MACE-MPA-0 (machine-learned potential) predicts that AlInGa₂Sb₃As [Cm] has a cell volume (16 atoms) of 474.2 Å³ and a volume per atom of 29.64 Å³. r2SCAN+D4 predicts that MgZn₄Se₅ [R3m] has a cell volume (hexagonal axes) of 694.6 Å³ and a number of formula units Z of 3. r²SCAN predicts that KCaF₃ (potassium calcium trifluoride) [Pnma] has a cell volume of 330.8 Å³ and a number of atoms in the cell of 20. r2SCAN+rVV10 gives HfOsIrGa [F-43m] a cell volume of 245.0 Å³ and a number of formula units Z of 4. r2SCAN+rVV10 predicts that Zn₄B₆O₁₃ [I-43m] has a cell volume (46 atoms) of 413.1 Å³. B3LYP gives Ba₅(BO₃)₃F [Pnma] a cell volume of 1220 Å³ and a number of atoms in the cell of 72. r²SCAN gives YPt₂Sn [P6₃/mmc] a cell volume of 161.6 Å³, a number of atoms in the cell of 8 and a volume per atom of 20.20 Å³. HISS gives NbVAu₂ [P4/mmm] a cell volume of 65.02 Å³ and a number of atoms in the cell of 4. PBE0 gives Be₈CoAl₈Si₇N₂₄ [P1] a cell volume of 434.4 Å³ and a number of formula units Z of 1. rigid-ion Morse (force field) predicts that Zn₂SiO₄ (zinc orthosilicate) [P-3m1] has a cell volume (Z = 2) of 145.4 Å³. r²SCAN predicts that Y6Au2Zn [Immm] has a cell volume (Z = 4) of 971.6 Å³. r²SCAN predicts that Nb₃W₅ [Im-3m] has a cell volume of 264.9 Å³ and a number of atoms in the cell of 16.